Computed values

* InNi₂Sb (space group Immm, No. 71): PET-OMat-S (machine-learned potential) cell volume (8 atoms) 130.5 Å³
* C₁₆H₂₀S₂ (space group P-1, No. 2): r²SCAN+rVV10 unit-cell volume (Z = 1) 343.1 Å³, volume per atom 9.028 Å³
* Cu₈GeTeS₅ (space group Pmn2₁, No. 31): r²SCAN unit cell volume (30 atoms) 503.7 Å³
* SnV₄SiC₂ (space group P-6m2, No. 187): r²SCAN cell volume 98.24 Å³, number of formula units Z 1
* MnP₂ (space group Pnnm, No. 58): GGA-PBE cell volume V 80.22 Å³, number of atoms in the cell 6
* BaNi2Ga5 (space group Immm): optPBE-vdW cell volume V (16 atoms) 302.6 Å³, volume per atom 18.92 Å³
* CuNiAl (space group I4mm, No. 107): MACE-MPA-0 (machine-learned potential) volume of the conventional unit cell 72.42 Å³, number of atoms in the cell 6
* W₂Ta₂Se₅Te₃ (space group P3m1, No. 156): rev-vdW-DF2 unit cell volume (12 atoms) 278.5 Å³
* InCa₃O (space group Pm-3m, No. 221): r²SCAN conventional cell volume 115.0 Å³, number of atoms in the cell 5, volume per atom 22.99 Å³
* Bi₂Sn₂BaSb₂ (space group R-3m, No. 166): r²SCAN+rVV10 unit-cell volume (hexagonal axes) 722.6 Å³, number of atoms in the cell 21
* SnZnCu₂O₄ (space group C2/m, No. 12): PET-MAD-S 1.6 (machine-learned potential) cell volume V 199.4 Å³, number of atoms in the cell 16, volume per atom 12.46 Å³
* AlRbTe₂ (space group C2/c, No. 15): GGA-PBEsol volume of the unit cell (Z = 4) 597.2 Å³, volume per atom 37.32 Å³
* Zn₃CdMgO₅ (space group Imm2, No. 44): HISS cell volume V (20 atoms) 249.2 Å³, volume per atom 12.46 Å³
* double perovskite TaNdSr₂O₆: r²SCAN unit cell volume 295.6 Å³, number of formula units Z 2
* MnCu₄Se₄ (space group I-42m, No. 121): GGA-PBEsol unit-cell volume 334.7 Å³, number of atoms in the cell 18
* Ca₆Sr₂P (space group Fm-3m, No. 225): r²SCAN cell volume (36 atoms) 1509 Å³